Calculated properties

formula, symmetry, theory, remark, result
FeNaO2, #194, r2SCAN+U, -, unit cell volume 170.4 Å³; number of atoms in the cell 16
BiTh2Te3, P-4m2, r2SCAN+rVV10, -, cell volume V (Z = 1) 186.0 Å³
LiCdSb, F-43m, r2SCAN+rVV10, -, unit cell volume 293.9 Å³; number of atoms in the cell 12
AuLi3Se2, #167, MS-B86bl, -, volume of the conventional unit cell (hexagonal axes) 728.6 Å³; number of atoms in the cell 36; volume per atom 20.24 Å³
Hf3CdB4, P3m1, DFT-r2SCAN, -, volume of the conventional unit cell 205.4 Å³; number of atoms in the cell 16
Ag2AsS3, #44, optB88-vdW, -, unit-cell volume (12 atoms) 274.4 Å³
ZnSnSCl2, Cmcm, r2SCAN+rVV10, -, unit cell volume (Z = 4) 446.7 Å³; volume per atom 22.34 Å³
BaSe3Ti, #194, r2SCAN+rVV10, -, cell volume V (Z = 2) 256.9 Å³
rock-salt NSc, -, DFT-PBE, -, conventional cell volume 91.49 Å³; number of atoms in the cell 8; volume per atom 11.44 Å³
O8PbRu3, #12, MACE-MPA-0 (machine-learned potential), -, volume of the unit cell (24 atoms) 286.8 Å³
Rh3SrZr2, #123, DFT-r2SCAN, -, unit cell volume (Z = 1) 118.0 Å³
CdF2I2Rb2, #139, B3LYP+SOC, doubtful: it relaxed to a cell whose proportions differ from the given one's by over 8%, cell volume (14 atoms) 494.7 Å³; volume per atom 35.34 Å³
Hg3Li4Sb, #139, r2SCAN+rVV10, -, volume of the conventional unit cell (Z = 2) 300.2 Å³
ScAuSi, F-43m, DFT (LDA), -, cell volume 224.0 Å³; number of atoms in the cell 12; volume per atom 18.66 Å³
Al2Ga2N3P, #156, rev-vdW-DF2, -, volume of the unit cell (8 atoms) 103.6 Å³; volume per atom 12.95 Å³
C2SiV, #156, PET-MAD-S 1.6 (machine-learned potential), -, cell volume 87.36 Å³; number of atoms in the cell 8
BiLuO3, #148, r2SCANh, -, volume of the conventional unit cell (hexagonal axes) 517.8 Å³; number of atoms in the cell 30; volume per atom 17.26 Å³
CdHgSe3Zn, #8, DFT-PBEsol, -, volume of the conventional unit cell (24 atoms) 632.7 Å³; volume per atom 26.36 Å³
BaNiP2V, #119, SevenNet-0 (machine-learned potential), -, volume of the unit cell 193.0 Å³; number of atoms in the cell 10
CoCu2Ni2, #107, DFT-PBEsol, -, unit-cell volume (Z = 2) 107.4 Å³
Ga2OY4, #64, DFT-r2SCAN, -, unit-cell volume 645.7 Å³; number of formula units Z 4; volume per atom 23.06 Å³
BaCaCd8Co4Mg4Sr2, #139, DFT-PBEsol, -, unit-cell volume 950.6 Å³; number of formula units Z 2
TaWC2, P4/mmm, PW91, -, unit cell volume 43.36 Å³; number of atoms in the cell 4
Hf3Mn2O13Ta2, #8, DFT-PBE, -, volume of the conventional unit cell 554.4 Å³; number of atoms in the cell 40